Computed values

According to r²SCAN, Sr2Nb2O7 in Cmc21 has a unit-cell volume (44 atoms) of 610.7 Å³ and a volume per atom of 13.88 Å³.

According to LDA, ScGe2SbTe5 in P3m1 has a unit-cell volume of 250.4 Å³ and a number of atoms in the cell of 9.

According to HSE06, SnSi9 in Imm2 has a unit-cell volume (20 atoms) of 426.3 Å³.

According to r²SCAN, RbLi4AlO4 in C2221 has a unit-cell volume of 458.4 Å³, a number of formula units Z of 4 and a volume per atom of 11.46 Å³.

According to PBEsol, Y3Si2Br in P-3m1 has a unit-cell volume of 148.3 Å³ and a number of atoms in the cell of 6.

At the r2SCAN+rVV10 level, PbF2 (plumbous fluoride) in P-62m shows a unit-cell volume (Z = 3) of 137.7 Å³.

According to PBE, hexagonal niobium diboride has a unit-cell volume (Z = 1) of 27.80 Å³.

According to r2SCAN+D3(BJ), WMo3S6Se2 in Pm has a unit-cell volume of 222.6 Å³, a number of formula units Z of 1 and a volume per atom of 18.55 Å³.